Simulation summary

ZnSnF6 (zinc tin fluoride) (R-3) / r2SCAN / unit cell volume (hexagonal axes, 24 atoms): 319.0 Å³
BaBiKO7U (Imma) / HSE06 / unit cell volume (Z = 4): 710.2 Å³ / volume per atom: 16.14 Å³
LaB6 (lanthanum boride) (Pm-3m) / PBEsol / unit cell volume: 70.49 Å³ / number of formula units Z: 1
MgNa2O12P2SZr (Cc) / r²SCAN+rVV10 / unit cell volume (Z = 4): 985.0 Å³
As2BiMg6Sb (Fmm2) / PBE / unit cell volume: 1097 Å³ / number of formula units Z: 4
F3Sb (Ama2) / PBE / unit cell volume: 294.2 Å³ / number of formula units Z: 4
TlIrS2 (thallium iridium sulfide) (R-3m) / r2SCAN / unit cell volume (hexagonal axes): 246.2 Å³ / number of atoms in the cell: 12 / volume per atom: 20.52 Å³
MnP-type PdSn / rev-vdW-DF2 / unit cell volume (8 atoms): 163.1 Å³
AlNiP (aluminum nickel phosphide) (P4/nmm) / optB86b-vdW / unit cell volume (Z = 2): 79.58 Å³ / volume per atom: 13.26 Å³
Nb3MoN4 (niobium molybdenum nitride) (P-6m2) / PBEsol / unit cell volume (8 atoms): 82.28 Å³ / volume per atom: 10.28 Å³
Cl3H4PPb (R3) / SCAN+rVV10 / unit cell volume (hexagonal axes): 519.8 Å³ / number of formula units Z: 3
Ca2Pd6Sb (calcium palladium antimonide) (C2/m) / r2SCAN / unit cell volume: 343.4 Å³ / number of formula units Z: 2 / volume per atom: 19.08 Å³
MgZrPdZn intermetallic (F-43m) / OFR2 / unit cell volume: 271.5 Å³ / number of formula units Z: 4
BeO5Si2 (Pnma) / r2SCAN / unit cell volume (Z = 4): 285.1 Å³ / volume per atom: 8.910 Å³
B2 AlIr (Pm-3m) / HSE12 / unit cell volume: 26.44 Å³ / number of atoms in the cell: 2 / volume per atom: 13.22 Å³
Pt4Pd4Bi intermetallic (I4/mmm) / MACE-MPA-0 (machine-learned potential) / unit cell volume (Z = 2): 296.8 Å³
B4N5Sb (I-4) / SevenNet-l3i5 (machine-learned potential) / unit cell volume (20 atoms): 149.2 Å³
Ba2ClGe2K (Cmmm) / PBEsol / unit cell volume (12 atoms): 398.8 Å³ / volume per atom: 33.23 Å³
FeNiBe2 intermetallic (I4/mmm) / r2SCAN / unit cell volume: 73.68 Å³ / number of formula units Z: 2
As2Ba3S8 (P-3m1) / PBEsol / unit cell volume (13 atoms): 334.2 Å³
Zr4AuAlN2 (zirconium gold aluminum nitride) (P-6m2) / r2SCAN / unit cell volume: 131.7 Å³ / number of formula units Z: 1 / volume per atom: 16.46 Å³
BiNbTe2 (bismuth niobium telluride) (P-3m1) / MACE-MPA-0 (machine-learned potential) / unit cell volume: 106.9 Å³ / number of atoms in the cell: 4 / volume per atom: 26.73 Å³
LaPt2Ni3 (P6/mmm) / HSE06 (remark: doubtful) / unit cell volume: 100.4 Å³ / number of formula units Z: 1
BeTe (beryllium telluride) (F-43m) / HSE06 / unit cell volume (Z = 4): 178.3 Å³ / volume per atom: 22.28 Å³